First-principles data

Within r2SCAN, α-tricadmium diphosphide (space group P4_2/nmc) is found to have a unit cell volume (Z = 8) of 953.2 Å³. the potassium sodium oxide K7NaO4 (space group P-43m) was studied in PBE, where its unit cell volume equals 260.2 Å³ and its number of formula units Z equals 1.